Within HSEsol, the (010) Y4N2Te3 surface (C2/m) (film thickness 6.1 Å) is found to have a surface EA of 3.1 eV.
the (132) Zn2HgS3 surface (Fdd2) (terminated by Zn2HgS3 over Zn2HgS3, from the bulk band edges) was studied in HSE, where its surface EA equals 4.4 eV.